Calculated properties

Q: What does r2SCAN+rVV10 give for thallium iodide (Fm-3m, cubic)?
A: The magnetic moment per formula unit is 0.00 μB.

Task: estimate the r2SCAN+U result for VMnCs2F6 (Fm-3m, cubic) (remark: the magnetic order is undecided).
Answer: net moment 2.0 μB/formula unit